Formula, Space group, Method, Remark, Result
Sc4Ag2MgCu, Amm2, GGA-PBEsol, -, volume of the unit cell (16 atoms) 308.4 Å³
Si2P4O3F2, "P21, monoclinic", r2SCAN+rVV10, -, unit cell volume (66 atoms) 1112 Å³; volume per atom 16.85 Å³
Rh3Cr, "Pm-3m, cubic", r²SCAN, -, cell volume V 54.23 Å³; number of formula units Z 1
CrCoNaF6, "Pc, monoclinic", GGA-PBE, -, unit cell volume 231.3 Å³; number of formula units Z 2
TlLiSe, "P63/mmc, hexagonal", r2SCAN+rVV10, -, cell volume 147.1 Å³; number of atoms in the cell 6
AgMnCaGe2, "F222, orthorhombic", HSE, -, cell volume V 408.1 Å³; number of atoms in the cell 20
Al2In2AsSb3, "P-4m2, tetragonal", r2SCAN+SOC, -, unit-cell volume 244.4 Å³; number of formula units Z 1; volume per atom 30.55 Å³
Au2PbSiSe4, "I222, orthorhombic", optB88-vdW, doubtful: it relaxed to a cell whose proportions differ from the given one's by over 8%, volume of the conventional unit cell (16 atoms) 441.4 Å³
PbTaS2, "P63/mmc, hexagonal", GGA-PBEsol, -, conventional cell volume 169.5 Å³; number of atoms in the cell 8
In2Ag5Mn, "Pmm2, orthorhombic", r²SCAN, -, conventional cell volume 145.3 Å³; number of formula units Z 1
In2Ir, "Fddd, orthorhombic", GGA-PBEsol, -, volume of the conventional unit cell 941.1 Å³; number of atoms in the cell 48
Tb2S3, Cmcm, r²SCAN, -, volume of the conventional unit cell (20 atoms) 462.0 Å³; volume per atom 23.10 Å³
VLu2AsS8, "I-4m2, tetragonal", vdW-DF-C09, -, unit cell volume 556.7 Å³; number of formula units Z 2
PdTa2, "I4/mcm, tetragonal", PET-OMat-S (machine-learned potential), -, cell volume V 210.4 Å³; number of formula units Z 4
cubic Sr2Si, Fm-3m, PET-MAD-S 1.6 (machine-learned potential), -, unit-cell volume (Z = 4) 439.7 Å³
InSc2YC, "P4/mmm, tetragonal", SevenNet-0 (machine-learned potential), -, cell volume 103.2 Å³; number of atoms in the cell 5; volume per atom 20.63 Å³